Calculated properties

Task: estimate the r2SCAN result for ZnAlRhO4 (space group Imma).
Answer: magnetization M 0.00 Bohr magnetons per atom

Q: What does r2SCAN give for Na3Ca2RhO6 (space group C2/m)?
A: The mean Rh spin magnetic moment including the spin polarization it induces is 2 μ_B.

Task: estimate the r2SCAN with HSE06 band edges result for Ho_{Zn} in ordered Mg0.75Zn0.25O (space group Pm-3m) (growth conditions most conducive to defect formation) (remark: further charges may be stable).
Answer: defect formation enthalpy with the Fermi energy at midgap 1.22 eV

Task: estimate the r2SCAN result for EuZn2Sn2 (space group P4/nmm).
Answer: ⟨V_Bader⟩(Eu) 22.5 Å^3, ⟨V_Bader⟩(Zn) 18.7 Å^3 and ⟨V_Bader⟩(Sn) 29.3 Å^3

Task: estimate the r2SCAN result for Sc2TaRh9 (space group P4/mmm).
Answer: Sc-site Vzz 0.27 ×10²¹ V/m², (Vxx − Vyy)/Vzz at the Sc site 0.00, size of the Sc NMR quadrupolar coupling CQ 1.44 MHz, highest NQR transition frequency for Sc 0.309 MHz, Ta-site Vzz -1.37 ×10²¹ V/m² and (Vxx − Vyy)/Vzz at the Ta site 0.00

Q: What does DD-RSH-CAM+SOC give for MgCdZn2S4 (space group P-42m)?
A: The theoretical energy band gap is 3.82 eV.

Task: estimate the r2SCAN result for YAl2Si2 (space group P-3m1).
Answer: Y-site Vzz -0.82 ×10²¹ V/m², (Vxx − Vyy)/Vzz at the Y site 0.00, Al-site Vzz -0.21 ×10²¹ V/m², (Vxx − Vyy)/Vzz at the Al site 0.00, size of the Al NMR quadrupolar coupling CQ 0.733 MHz and highest NQR transition frequency for Al 0.220 MHz

Q: What does r2SCAN+U give for Ba2Ni(BO3)2 (space group C2/m) (T = 300 K)?
A: The median mean free path of heat-carrying phonons is 11 nm, the median speed of heat-carrying phonons is 2.5 km s⁻¹ and the median τph (heat carriers) is 4.0 ps.

Task: estimate the r2SCAN result for Sr2PtCu (space group Amm2).
Answer: spectral width of the hyperbolic regime 0.00 eV and mean interband ε″ (800–2500 nm) 15

Q: What does r2SCAN+rVV10 give for hexagonal Ti(10-10)/tetragonal Hf5Te4(110)?
A: The work of separation is 2.45 J/m², the minimum distance across the interface d_min is 2.73 angstrom and the contact potential is 0.555 eV.

Q: What does r2SCAN give for In2Ga2Sn (space group C2/m)?
A: The In-5s N(EF) per eV per In atom is 0.12, the In-5p N(EF) per eV per In atom is 0.25, the Ga-4s N(EF) per eV per Ga atom is 0.096, the Ga-4p N(EF) per eV per Ga atom is 0.26, the Sn-5s N(EF) per eV per Sn atom is 0.073 and the Sn-5p N(EF) per eV per Sn atom is 0.38.

Q: What does r2SCAN+U+rVV10 give for cesium nickel chloride (space group P6_3/mmc) (T = 300 K)?
A: The lattice thermal conductivity κL in the a direction is 0.96 W/m·K, the b-direction phonon thermal conductivity kph is 0.96 W/m·K and the κph ∥ c is 3.9 W/m·K.

Task: estimate the r2SCAN result for Ti3Sn (space group Pm-3m).
Answer: Ti-site Vzz -2.39 ×10²¹ V/m², (Vxx − Vyy)/Vzz at the Ti site 0.00, size of the Ti NMR quadrupolar coupling CQ 14.3 MHz, highest NQR transition frequency for Ti 3.06 MHz and Sn-site Vzz 0.00 ×10²¹ V/m²

Q: What does r2SCAN give for Sc2Ni2Ag (space group P4/mbm)?
A: The K0 is 109 GPa.

Task: estimate the r2SCAN result for Nb5Ir4Ga (space group P4/mmm).
Answer: D(EF) with spin-orbit interaction 0.77 per eV per atom

Task: estimate the r2SCAN+rVV10 result for C11H8Cl2N2OS (space group P-1).
Answer: elastic constant C44 10.6 GPa, elastic constant C55 7.9 GPa, elastic constant C66 7.1 GPa, elastic constant C14 1.5 GPa, elastic constant C15 0.1 GPa and elastic constant C16 0.0 GPa